First-principles data

K₄Tb₃ErS₈ [R3̄m, no. 166] | HSE06 (remark: 4f levels left out) | calculated band gap: 3.20 eV
Mo₂TiZr₂N₅ [R3m, no. 160] | PBEsol | calculated band gap: 0.00 eV
CoAuO₂ [R3̄m, no. 166] | r2SCAN | calculated band gap: 0.57 eV
BaLa₂SnO₆ [R3, no. 146], uniaxially strained by +3% along [0001] | PBEsol | calculated band gap: 3.11 eV